Ni<sub>2</sub>CuGa<sub>2</sub> (space group P4/mbm, #127) | r²SCAN | main component V<sub>zz</sub> of the EFG tensor at Ni: 0.66 ×10²¹ V/m² | asymmetry parameter η of the Ni EFG tensor: 0.92 | magnitude of the Ni quadrupole coupling constant: 2.59 MHz | maximum nickel nuclear quadrupole resonance (NQR) frequency: 1.47 MHz | main component V<sub>zz</sub> of the EFG tensor at Cu: 1.86 ×10²¹ V/m² | asymmetry parameter η of the Cu EFG tensor: 0.00